DFT results

At the r2SCAN+rVV10 level, NpOBr in #166 shows an ab-plane effective electron mass of 1.0 mₑ. At the r2SCAN+U level, V7P6O24 in #2 shows an electron effective mass along a of 12 mₑ. At the r2SCAN+U+rVV10 level, KMnBr5 in P-1 shows a m_e* (3° from [001]) of 0.99 mₑ, an effective electron mass at 5° to the b* axis of 2.4 mₑ and a conduction-band effective mass at 17° from the a axis of 19 mₑ. According to r²SCAN, the sodium silver uranium selenide Na2Ag2USe4 in #12 has a m_e* (7° from c*) of 1.7 mₑ, a b-axis electron effective mass of 3.8 mₑ and a conduction-band effective mass at 7° from the a axis of 5.9 mₑ. According to r2SCAN+rVV10, the lanthanum selenide La2Se3 in #11 has a b-axis electron effective mass of 0.44 mₑ, a m_e* (12° from [001]) of 0.49 mₑ and a m_e* at 12° from the (100) plane normal of 1.1 mₑ. According to r2SCAN+rVV10, RbSn2Br5 in I4/mcm has an ab-plane effective electron mass of 0.29 mₑ. At the r2SCAN+U+rVV10 level, the potassium vanadium bromide K2VBr6 in #12 shows a m_e* (8° from [001]) of 0.60 mₑ, a m_e* at 8° from the (100) plane normal of 2.3 mₑ and a b-axis electron effective mass of 13 mₑ. At the r²SCAN level, Al16Si2B6O37 in #12 shows a conduction-band effective mass at 2° from the a axis of 0.52 mₑ, a b-axis electron effective mass of 0.53 mₑ and a m_e* (2° from c*) of 0.70 mₑ.